* CuInTe2(001) [I-42d] on top of AlSb(100) [F-43m], coincidence cell 2: r2SCAN+rVV10 minimum distance across the interface 2.52 Å
* Sc2AlN3 in Pmn21: DFT-r2SCAN ρ_calc 3.93 g/cc, energy relative to competing phases 79 meV/atom, cohesive energy Ec 6.25 eV atom⁻¹
* Zr2MnFe3 in P63/mmc: DFT-r2SCAN average volume per atom 15 Å³ per atom
* HfRh4In2Si in P4/mmm, -1% biaxial strain parallel to (001): DFT-PBEsol D(E) averaged from about 0.2 eV below to about 0.2 eV above EF 0.458 states/eV per atom, ΔE vs. the undeformed cell 1.982 meV/atom, mean in-plane stress (negative in compression) -1.995 GPa